compound  space group  functional  result
orthorhombic Gd1 Ir2 La2 Mg3 Pd1  Amm2  r²SCAN  Gd 4f orbital occupancy per atom 7.1; occupied Gd 4f band centre relative to E_F -5.30 eV; Ir 5d orbital occupancy per atom 8.2; occupied Ir 5d band centre relative to E_F -2.38 eV; Pd 4d orbital occupancy per atom 9.5; occupied Pd 4d band centre relative to E_F -3.40 eV
orthorhombic Ca1 F11 Hf2  Ibam  r²SCAN  Hf 5d orbital occupancy per atom 1.4; occupied Hf 5d band centre relative to E_F -2.80 eV; F 2p orbital occupancy per atom 5.5; occupied F 2p band centre relative to E_F -1.54 eV
monoclinic Lu1 O4 W1  P2/c  r2SCAN+U  O 2p orbital occupancy per atom 4.9; occupied O 2p band centre relative to the VBM -4.78 eV
monoclinic Cu1 Ga11 La1  C2/m  r²SCAN  La 5d orbital occupancy per atom 2.1; occupied La 5d band centre relative to E_F -2.73 eV; La 4f orbital occupancy per atom 0.2; occupied La 4f band centre relative to E_F -1.19 eV; Cu 3d orbital occupancy per atom 9.7; occupied Cu 3d band centre relative to E_F -3.80 eV
monoclinic In1 Pd3 Ti1  C2/m  r²SCAN  Ti 3d orbital occupancy per atom 2.7; occupied Ti 3d band centre relative to E_F -2.19 eV; Pd 4d orbital occupancy per atom 9.3; occupied Pd 4d band centre relative to E_F -3.27 eV; In 5s orbital occupancy per atom 1.1; occupied In 5s band centre relative to E_F -6.35 eV
rhombohedral Ge4 Ni1 Pd2  R-3m  r²SCAN  Ge 4p orbital occupancy per atom 2.6; occupied Ge 4p band centre relative to E_F -3.87 eV
Bi2ZnMnO6  P4mm  r2SCAN+U  Bi 6s orbital occupancy per atom 1.8; occupied Bi 6s band centre relative to the VBM -8.85 eV; Bi 6p orbital occupancy per atom 1.3; occupied Bi 6p band centre relative to the VBM -3.79 eV; Zn 3d orbital occupancy per atom 9.9; occupied Zn 3d band centre relative to the VBM -4.55 eV
Y2Ir3Si5  Ibam  r²SCAN  Y 4d orbital occupancy per atom 2.2; occupied Y 4d band centre relative to E_F -3.05 eV; Ir 5d orbital occupancy per atom 8.1; occupied Ir 5d band centre relative to E_F -3.73 eV; Si 3p orbital occupancy per atom 2.8; occupied Si 3p band centre relative to E_F -4.33 eV
rhombohedral Ac1 Cs1 O2  R-3m  r²SCAN  Cs 5p orbital occupancy per atom 5.9; occupied Cs 5p band centre relative to the VBM -8.21 eV; Ac 6d orbital occupancy per atom 1.2; occupied Ac 6d band centre relative to the VBM -1.46 eV; Ac 5f orbital occupancy per atom 0.5; occupied Ac 5f band centre relative to the VBM -1.11 eV
tetragonal Al1 Au4 Ga3 Sr2  P-4m2  r²SCAN  Al 3p orbital occupancy per atom 2.4; occupied Al 3p band centre relative to E_F -3.06 eV
orthorhombic Ag1 Cs1 La2 Se4  Cmcm  r2SCAN+rVV10  Cs 5p orbital occupancy per atom 6.0; occupied Cs 5p band centre relative to the VBM -7.73 eV; Ag 4d orbital occupancy per atom 9.8; occupied Ag 4d band centre relative to the VBM -3.49 eV; La 5d orbital occupancy per atom 1.8; La 4f orbital occupancy per atom 0.2
TlPb2InCl8  P2/m  r2SCAN+rVV10  In 5s orbital occupancy per atom 0.8; occupied In 5s band centre relative to the VBM -6.91 eV; In 5p orbital occupancy per atom 1.4; Cl 3p orbital occupancy per atom 5.4; occupied Cl 3p band centre relative to the VBM -2.12 eV
monoclinic As4 Hf2 Ni1 Pd3 Zr1  Pm  r²SCAN  Hf 5d orbital occupancy per atom 3.0; occupied Hf 5d band centre relative to E_F -3.24 eV; Zr 4d orbital occupancy per atom 3.1; occupied Zr 4d band centre relative to E_F -3.04 eV; Ni 3d orbital occupancy per atom 8.9; occupied Ni 3d band centre relative to E_F -2.06 eV
monoclinic Ga3 Ni1 Zr3  C2/m  r²SCAN  Zr 4d orbital occupancy per atom 3.0; occupied Zr 4d band centre relative to E_F -1.72 eV; Ni 3d orbital occupancy per atom 8.8; occupied Ni 3d band centre relative to E_F -2.09 eV; Ga 4s orbital occupancy per atom 1.1; occupied Ga 4s band centre relative to E_F -6.70 eV
Fe3Ge  Fm-3m  r²SCAN  Fe 3d orbital occupancy per atom 6.8; occupied Fe 3d band centre relative to E_F -2.55 eV; Ge 4s orbital occupancy per atom 1.4; occupied Ge 4s band centre relative to E_F -10.19 eV; Ge 4p orbital occupancy per atom 3.3; occupied Ge 4p band centre relative to E_F -4.70 eV
tetragonal Al4 Ca1 W2  I4/mmm  r²SCAN  W 5d orbital occupancy per atom 5.2; occupied W 5d band centre relative to E_F -2.27 eV; Al 3p orbital occupancy per atom 2.4; occupied Al 3p band centre relative to E_F -3.20 eV
orthorhombic Co1 Ge3 Zr1  Pbcm  r²SCAN  Zr 4d orbital occupancy per atom 3.2; occupied Zr 4d band centre relative to E_F -2.41 eV; Co 3d orbital occupancy per atom 8.0; occupied Co 3d band centre relative to E_F -1.96 eV; Ge 4s orbital occupancy per atom 1.4; occupied Ge 4s band centre relative to E_F -8.63 eV
Ta2Ru5Rh  Pbam  r²SCAN  Ta 5d orbital occupancy per atom 3.8; occupied Ta 5d band centre relative to E_F -2.92 eV; Ru 4d orbital occupancy per atom 7.2; occupied Ru 4d band centre relative to E_F -2.65 eV; Rh 4d orbital occupancy per atom 8.2; occupied Rh 4d band centre relative to E_F -3.06 eV
K2MgPa2Se6  C2/m  r2SCAN+rVV10  K 3p orbital occupancy per atom 6.0; occupied K 3p band centre relative to the VBM -14.63 eV; Pa 6d orbital occupancy per atom 2.4; Pa 5f orbital occupancy per atom 1.8; occupied Pa 5f band centre relative to the VBM -1.00 eV; Se 4p orbital occupancy per atom 4.7
C8H6ClF3N2O4  P-1  r2SCAN+rVV10  C 2p orbital occupancy per atom 2.5; occupied C 2p band centre relative to the VBM -4.94 eV; H 1s orbital occupancy per atom 0.6; occupied H 1s band centre relative to the VBM -6.24 eV; O 2p orbital occupancy per atom 4.7; occupied O 2p band centre relative to the VBM -3.56 eV
Cs3BaPb2Cl9  P-3m1  r2SCAN+rVV10  Pb 6p orbital occupancy per atom 1.3; Cl 3p orbital occupancy per atom 5.7; occupied Cl 3p band centre relative to the VBM -2.16 eV
tetragonal Ge1 Pd1 Sr1  I41md  r²SCAN  Pd 4d orbital occupancy per atom 9.4; occupied Pd 4d band centre relative to E_F -3.17 eV; Ge 4s orbital occupancy per atom 1.6; occupied Ge 4s band centre relative to E_F -8.38 eV; Ge 4p orbital occupancy per atom 3.3; occupied Ge 4p band centre relative to E_F -2.15 eV
GeIrTe  P21  r²SCAN  Ge 4s orbital occupancy per atom 1.6; occupied Ge 4s band centre relative to the VBM -8.19 eV; Ge 4p orbital occupancy per atom 2.6; occupied Ge 4p band centre relative to the VBM -3.09 eV; Ir 5d orbital occupancy per atom 8.0; occupied Ir 5d band centre relative to the VBM -2.92 eV
tetragonal Cs1 Fe1 H6 K2  I4/mmm  r²SCAN  Cs 5p orbital occupancy per atom 6.0; occupied Cs 5p band centre relative to the VBM -9.98 eV; K 3p orbital occupancy per atom 6.0; occupied K 3p band centre relative to the VBM -14.86 eV; Fe 3d orbital occupancy per atom 6.9; occupied Fe 3d band centre relative to the VBM -1.43 eV
monoclinic Cu1 Li4 O6 W1  C2  r2SCAN+U  Cu 3d orbital occupancy per atom 9.2; occupied Cu 3d band centre relative to the VBM -3.65 eV; W 5d orbital occupancy per atom 3.0; occupied W 5d band centre relative to the VBM -5.12 eV; O 2p orbital occupancy per atom 5.1; occupied O 2p band centre relative to the VBM -3.03 eV
monoclinic Ag2 Ga2 Mg5  C2/m  r²SCAN  Ag 4d orbital occupancy per atom 9.9; occupied Ag 4d band centre relative to E_F -5.53 eV; Ga 4s orbital occupancy per atom 1.4; occupied Ga 4s band centre relative to E_F -6.73 eV; Ga 4p orbital occupancy per atom 3.1; occupied Ga 4p band centre relative to E_F -3.15 eV
orthorhombic Mg11 Pt8 Y17  Pmmm  r²SCAN  Y 4d orbital occupancy per atom 2.3; occupied Y 4d band centre relative to E_F -1.88 eV; Pt 5d orbital occupancy per atom 9.0; occupied Pt 5d band centre relative to E_F -3.62 eV
monoclinic Ni1 Sc2  C2/m  r²SCAN  Sc 3d orbital occupancy per atom 1.9; occupied Sc 3d band centre relative to E_F -1.52 eV; Ni 3d orbital occupancy per atom 8.9; occupied Ni 3d band centre relative to E_F -2.25 eV
RbAgOsCl6  P1  r2SCAN+rVV10  Cl 3p orbital occupancy per atom 5.4; occupied Cl 3p band centre relative to the VBM -3.56 eV
rhombohedral Pt2 Sr2 Zn15  R-3m  r²SCAN  Pt 5d orbital occupancy per atom 9.4; occupied Pt 5d band centre relative to E_F -3.19 eV; Zn 3d orbital occupancy per atom 10; occupied Zn 3d band centre relative to E_F -7.65 eV
orthorhombic F3 Fe5 O7  Pmn21  r2SCAN+U  Fe 3d orbital occupancy per atom 5.6; occupied Fe 3d band centre relative to the VBM -5.69 eV; O 2p orbital occupancy per atom 5.0; occupied O 2p band centre relative to the VBM -2.76 eV; F 2p orbital occupancy per atom 5.7; occupied F 2p band centre relative to the VBM -4.46 eV
trigonal Ca2 Y1  P-3m1  r²SCAN  Y 4d orbital occupancy per atom 2.1; occupied Y 4d band centre relative to E_F -0.64 eV